## C11H12FIN4O3 (P1, #1)
r2SCAN+rVV10 results
single-crystal elastic constant C11: 22.0 GPa
single-crystal elastic constant C12: 8.5 GPa
single-crystal elastic constant C13: 18.1 GPa
single-crystal elastic constant C22: 20.8 GPa
single-crystal elastic constant C23: 8.7 GPa
single-crystal elastic constant C33: 38.9 GPa

## C13H9N3O4Se (P-1, #2)
r2SCAN+rVV10 results
electron effective mass for density of states calculations: 10 m_0
effective DOS Nc (T = 300 K): 8.4e+20 cm⁻³
energy of the next conduction band above the lowest one: 0.02 eV
hole eff. mass: 10 m_0
mh* (DOS): 8.3 m_0
effective density of states in the valence band at 300 K: 6e+20 cm⁻³